Simulation summary

r2SCAN shifted to the HSE06 gap run on AlCmO₃ in No. 167 finished: long-wavelength limit of the optical refractive index n_∞ = 2.01, optical permittivity ε_opt = 4.05, refractive index at 589 nm = 2.04, double refraction at long wavelengths = 0.025, optical anisotropy Δn (589 nm) = 0.025, Abbe number = 57